Calculated properties

Within PBE, SnGeSSe (P3m1) is found to have a conventional cell volume of 106.5 Å³, a number of formula units Z of 1 and a volume per atom of 26.63 Å³.
PbZn$_{3}$Se$_{4}$ (R3m, No. 160) was studied in HSE06, where its conventional cell volume (hexagonal axes, Z = 3) equals 635.4 Å³.
W$_{2}$Se$_{3}$S (P6$_{3}$/mmc, No. 194) was studied in r²SCAN, where its conventional cell volume equals 506.9 Å³, its number of formula units Z equals 4 and its volume per atom equals 21.12 Å³.
Within PBEsol, Sc$_{3}$Ni (Immm, No. 71) is found to have a conventional cell volume of 154.1 Å³ and a number of atoms in the cell of 8.
TiTa$_{2}$Si$_{6}$ (C222, No. 21) was studied in PBEsol, where its conventional cell volume equals 254.4 Å³, its number of formula units Z equals 2 and its volume per atom equals 14.13 Å³.
IrAsTe (P2$_{1}$3, No. 198) was studied in LDA, where its conventional cell volume (Z = 4) equals 228.9 Å³.
Within PBEsol, BaIrAlO6 (P-31m) is found to have a conventional cell volume of 253.4 Å³ and a number of atoms in the cell of 18.
SrMn$_{2}$SiAs (I4mm, No. 107) was studied in r²SCAN, where its conventional cell volume (10 atoms) equals 200.4 Å³.